## SrRuO₃(100)/cubic GaN(110) interface
r2SCAN+rVV10 results
remark: this method failed a lab check: work of separation
ideal work of separation (W_sep): 2.42 J m-2

## CaPdF₆(101̄1)/Lu₂Si₂O₇(110) interface
r2SCAN+rVV10 results
ideal work of separation (W_sep): 1.01 J m-2
shortest film–substrate distance: 2.24 angstrom
interface dipole barrier: -0.727 eV

## GeSb₂Te₄(0001)/Bi₂Te₃(0001) interface
r2SCAN+rVV10 results
ideal work of separation (W_sep): 0.329 J m-2
shortest film–substrate distance: 3.88 angstrom

## Im-3m Na(110) on P6/mmm VB2(10-11), fit 4
r2SCAN+rVV10 results
ideal work of separation (W_sep): 1.28 J m-2
shortest film–substrate distance: 2.57 angstrom
contact potential: -1.85 eV

## PtTe₂(0001)/LaNbO₄(221̄) interface
r2SCAN+rVV10 results
remark: this method failed a lab check: work of separation
ideal work of separation (W_sep): 0.522 J m-2

## BiOCl(001)/Ba₃TiS₅(001) interface
r2SCAN+rVV10 results
ideal work of separation (W_sep): 0.575 J m-2
shortest film–substrate distance: 2.40 angstrom
interface dipole barrier: 2.34 eV

## LuPd(100)/MgSiAs₂(110) interface
r2SCAN+rVV10 results
remark: this method failed a lab check: work of separation
ideal work of separation (W_sep): 2.40 J m-2

## fcc Co(100)/ZnAl₂Se₄(100) interface
r2SCAN+rVV10 results
remark: this method failed a lab check: work of separation
ideal work of separation (W_sep): 1.24 J m-2